Computed values

Crystal, Symmetry, System, Theory, Remark, Result
RbPa2SbS8, Cm, -, r²SCAN+rVV10, -, electron effective mass along b 9.4 mₑ; effective mass of electrons along the crystallographic a axis 12 mₑ
Tl2PrPmSe4, P2/m, -, r²SCAN+rVV10, 4f levels left out, E_hull 1 meV atom⁻¹; ρ 6.90 g/cm^3; spin-orbit-corrected formation energy per atom -1.550 eV/atom
CaMg2As2, P-3m1, Co on Mg's site, r²SCAN with HSE06 band edges, -, free-to-bound emission linewidth at 300 K (hole capture in charge state -1) 0.28 eV
Ca2SeF2, I4/mmm, -, hybrid DFT (HSE06), -, calculated minimum direct band gap 4.106 eV; direction-averaged hole mass mh (harmonic mean) 0.662 mₑ
K2(HCO3)F·H2O, P21/m, electrons, r²SCAN + spin-orbit coupling, -, Seebeck coefficient S at T = 300 K and doping concentration 1e+18 cm⁻³ -429 μV K⁻¹; Seebeck coefficient S at T = 300 K and doping concentration 1e+19 cm⁻³ -236 μV K⁻¹; Seebeck coefficient S at T = 300 K and doping concentration 1e+20 cm⁻³ -81 μV K⁻¹
Co3NiSi8, Pm-3m, -, DFT (r2SCAN), -, pressure shift rate of the highest-frequency vibrational mode 4.0 cm-1/GPa; mode Grüneisen parameter γ(ω_max) 1.91; smallest Gruneisen parameter of phonon modes at 50 cm-1 and above 1.41; B 193 GPa
CuGa2RhS5, Pc, -, r²SCAN+rVV10, -, heat of formation -0.70 eV/atom
BaGaF5, P2_12_12_1, -, DFT (r2SCAN), -, Kurtz–Perry effective second-harmonic generation coefficient dKP 0.09 pm/V; maximum SHG coefficient d for parallel pump and harmonic polarizations 0.12 pm/V; Miller coefficient 0.036 pm/V
Sr2Sn, Pnma, -, HSE06 + spin-orbit coupling, -, a-axis electrical conductivity per relaxation time σ/τ of the undoped material at 300 K 2.8e-05 ×10¹⁸ per Ω m s; a-axis electrical conductivity per relaxation time σ/τ of the undoped material at 600 K 0.019 ×10¹⁸ per Ω m s; a-axis electrical conductivity per relaxation time σ/τ of the undoped material at 900 K 0.21 ×10¹⁸ per Ω m s; relaxation-time-normalized electrical conductivity of the undoped crystal parallel to the b axis at 300 K 3.2e-05 ×10¹⁸ per Ω m s; relaxation-time-normalized electrical conductivity of the undoped crystal parallel to the b axis at 600 K 0.023 ×10¹⁸ per Ω m s; relaxation-time-normalized electrical conductivity of the undoped crystal parallel to the b axis at 900 K 0.26 ×10¹⁸ per Ω m s
Y on Ga2AsP(110), -, -, r²SCAN with HSE06 band edges, this method failed a lab check: a barrier's change between two contacts on one III–V crystal; this method failed a lab check: a barrier's change between two nitrides or other such compounds on Si or Ge, φBn 1.15 eV; φBp 0.65 eV
K2(OH)Br, P2_1/m, "fluorine substitutional on oxygen, in the growth regime where the defect forms most readily", r²SCAN with HSE06 band edges, -, charge-state 0 formation energy (EF at the VB maximum) 3.26 eV; charge-state -1 formation energy (EF at the VB maximum) 6.73 eV
fcc argon, Fm-3m, 4 GPa, r²SCAN+rVV10, doubtful, direction-averaged hole mass mh (harmonic mean) 1.537 mₑ